Simulation summary

According to r2SCAN, AgCu7 (Cmmm) has a shortest Cu–Cu distance of 2.49 Å and a shortest Ag–Ag distance of 2.62 Å.
At the r2SCAN+rVV10 level, HoPm2Na3Se6 (C2/m) shows a shortest Ho–Se distance of 2.86 Å, a shortest Pm–Se distance of 2.93 Å and a shortest Na–Se distance of 2.99 Å.
According to r2SCAN+U, SnNpKBr6 (P-31c) has a shortest Np–Br distance of 2.91 Å, a shortest Sn–Br distance of 2.99 Å and a shortest K–Br distance of 3.32 Å.
According to r2SCAN, Al2PtNi (Fm-3m) has a shortest Ni–Al distance of 2.58 Å and a shortest Pt–Al distance of 2.58 Å.
At the r2SCAN+rVV10 level, Cu2TlTeCl8 (P-1) shows a shortest Cu–Cl distance of 2.21 Å, a shortest Te–Cl distance of 2.52 Å and a shortest Tl–Cu distance of 3.20 Å.
According to r2SCAN, V4Cr3Ni (Pmmm) has a shortest V–Cr distance of 2.51 Å and a shortest V–Ni distance of 2.53 Å.
According to r2SCAN+U+rVV10, (NH4)2Cu2P6O18·8H2O (P-1) has a shortest H–O distance of 0.97 Å, a shortest N–H distance of 1.02 Å, a shortest P–O distance of 1.48 Å and a shortest Cu–O distance of 1.92 Å.
According to r2SCAN, PdNi5S8 (F-43m) has a shortest Ni–S distance of 2.21 Å and a shortest Pd–S distance of 2.29 Å.